formula & symmetry & method & remark & result \\
\hline
Al3CoNiPt & No. 99 & LDA & - & conventional cell volume 72.95 Å³; number of atoms in the cell 6 \\
pyrite-type OsS2 & Pa-3 & PBE & - & volume of the unit cell (Z = 4) 181.0 Å³; volume per atom 15.08 Å³ \\
cabriite (CuPd2Sn) & - & r2SCAN & - & volume of the conventional unit cell 246.4 Å³; number of atoms in the cell 16 \\
BiLa2Te & No. 67 & r2SCAN+SOC & - & unit cell volume (32 atoms) 1137 Å³; volume per atom 35.53 Å³ \\
CoFK2O2 & No. 164 & PBEsol & - & volume of the conventional unit cell (Z = 1) 74.38 Å³ \\
HfMnRh2 & Fm-3m & PBEsol & - & unit cell volume (Z = 4) 243.4 Å³ \\
wurtz-stannite AgCd2GaS4 & - & r2SCAN & - & cell volume V (16 atoms) 375.5 Å³ \\
antimony trifluoride & No. 40 & MS2 & - & conventional cell volume 261.9 Å³; number of formula units Z 4; volume per atom 16.37 Å³ \\
AlGaLu6O12 & No. 148 & PBEsol & - & volume of the unit cell (hexagonal axes) 747.6 Å³; number of formula units Z 3; volume per atom 12.46 Å³ \\
NaNbS2 & P-6m2 & MACE-MPA-0 (machine-learned potential) & - & cell volume 73.99 Å³; number of formula units Z 1 \\
CGaZr2 & No. 166 & PBEsol & - & unit cell volume (hexagonal axes, Z = 3) 197.5 Å³ \\
CdMg7 & No. 187 & OFR2 & - & cell volume (8 atoms) 171.1 Å³; volume per atom 21.39 Å³ \\
F7LuZr & No. 2 & r2SCAN & - & volume of the conventional unit cell 257.4 Å³; number of atoms in the cell 18; volume per atom 14.30 Å³ \\
Mo7Ti & No. 123 & SevenNet-0 (machine-learned potential) & - & volume of the conventional unit cell 127.0 Å³; number of formula units Z 1 \\
N4Nb3Ta & No. 25 & PET-OMAD-S (machine-learned potential) & - & cell volume V 85.40 Å³; number of atoms in the cell 8; volume per atom 10.68 Å³ \\
GaTaN2 & P63/mmc & HSE06 & - & cell volume 79.12 Å³; number of atoms in the cell 8; volume per atom 9.890 Å³ \\
magnesium thiogallate & No. 166 & r2SCAN+rVV10 & - & volume of the unit cell (hexagonal axes) 433.6 Å³; number of atoms in the cell 21; volume per atom 20.65 Å³ \\
Li2NaO6Rh3 & No. 12 & r2SCAN & - & volume of the conventional unit cell 237.8 Å³; number of formula units Z 2 \\
Al6HfTi3Zr2 & No. 12 & PBEsol & - & unit cell volume 413.3 Å³; number of formula units Z 2 \\
Li2Nb2O7Zn & No. 139 & MACE-MPA-0 (machine-learned potential) & - & unit cell volume 296.5 Å³; number of atoms in the cell 24; volume per atom 12.35 Å³ \\
GaLa3Zn2 & No. 123 & r2SCAN+D3(BJ)-ATM & - & unit cell volume 157.2 Å³; number of atoms in the cell 6 \\
NbFeSb & Pnma & r2SCAN & - & conventional cell volume 206.4 Å³; number of formula units Z 4 \\
Ag2LaSc & No. 123 & r2SCAN & - & cell volume (Z = 1) 93.20 Å³; volume per atom 23.30 Å³ \\
MoO7P2 & No. 14 & r2SCAN+U & - & unit cell volume (Z = 4) 543.6 Å³ \\
HfTiGe & P-62m & r2SCAN & - & unit cell volume (Z = 3) 158.6 Å³ \\
chalcopyrite copper aluminum disulfide & - & LDA & - & unit cell volume 285.2 Å³; number of formula units Z 4 \\
triiron silicide & No. 225 & HSE06 & doubtful & unit cell volume 191.6 Å³; number of formula units Z 4 \\
K2Na2O4Sn & No. 12 & SevenNet-l3i5+D3(BJ) (machine-learned potential) & - & unit-cell volume 288.1 Å³; number of atoms in the cell 18; volume per atom 16.01 Å³ \\
magnesium hydroxide & No. 36 & rev-vdW-DF2 & - & unit-cell volume (Z = 4) 157.2 Å³; volume per atom 7.860 Å³ \\
HfSiTe4 & No. 11 & r2SCAN+rVV10 & - & cell volume V (Z = 2) 376.8 Å³; volume per atom 31.40 Å³ \\
K5O8Ti3 & No. 2 & r2SCAN+U & - & cell volume V 342.6 Å³; number of atoms in the cell 16 \\
Mn2SiV & No. 225 & r2SCAN & - & unit cell volume 178.4 Å³; number of atoms in the cell 16 \\